First-principles data

Crystal; Space group; Functional; Result
orthorhombic Gd3NbO7; C2221; DFT-r2SCAN; "largest local spin moment inside an integration sphere 6.87 μ_B; mean spin-splitting energy over the uppermost 1 eV of the occupied bands 0.012 eV; average spin splitting within 1 eV above the conduction band minimum 0.006 eV; ΔE (lowest non-altermagnetic order minus lowest altermagnetic order) 0.1 meV per magnetic atom"
triclinic Cu5Mn2(PO4)4(OH)2; P-1; r²SCAN+U; largest local spin moment inside an integration sphere 4.21 μ_B
orthorhombic TlAg2HgF8; F222; DFT-r2SCAN; largest local spin moment inside an integration sphere 0.53 μ_B
SrFe2Al9; P6/mmm; DFT-r2SCAN; largest local spin moment inside an integration sphere 1.11 μ_B
Ca2MnVO6; P21/m; r²SCAN+U; "largest local spin moment inside an integration sphere 3.23 μ_B; ΔE (lowest non-altermagnetic order minus lowest altermagnetic order) -7.0 meV per magnetic atom"
cubic CrCoRuGa; F-43m; DFT-r2SCAN; largest local spin moment inside an integration sphere 2.15 μ_B
rhombohedral CdReF6; R-3; DFT-r2SCAN; largest local spin moment inside an integration sphere 1.49 μ_B
orthorhombic Li2PaSe3; Immm; r²SCAN+rVV10; largest local spin moment inside an integration sphere 0.98 μ_B
orthorhombic ZnFeO(AsO4); P212121; r²SCAN+U; "largest local spin moment inside an integration sphere 3.88 μ_B; mean spin-splitting energy over the uppermost 1 eV of the occupied bands 0.009 eV; average spin splitting within 1 eV above the conduction band minimum 0.004 eV; ΔE (lowest non-altermagnetic order minus lowest altermagnetic order) 6.1 meV per magnetic atom"
monoclinic Mg5VI12; C2/m; r²SCAN+U+rVV10; largest local spin moment inside an integration sphere 2.69 μ_B
orthorhombic ordered TiI0.5Cl2.5; Amm2; r²SCAN+U+rVV10; "largest local spin moment inside an integration sphere 0.75 μ_B; mean spin-splitting energy over the uppermost 1 eV of the occupied bands 0.009 eV; average spin splitting within 1 eV above the conduction band minimum 0.007 eV; ΔE (lowest non-altermagnetic order minus lowest altermagnetic order) -0.2 meV per magnetic atom"
orthorhombic Cr5FeIr6; Immm; DFT-r2SCAN; largest local spin moment inside an integration sphere 3.04 μ_B